melt-quenched amorphous SiO2-K2O (molar ratio 97.4:2.6); r2SCAN+rVV10 (remark: a learned potential made the glass); density: 2.210 g/cm³; Young's modulus: 61.207 GPa; mean coordination of the cations: 4.137; mean bond length: 1.727 Å; formation energy: -2.959 eV/atom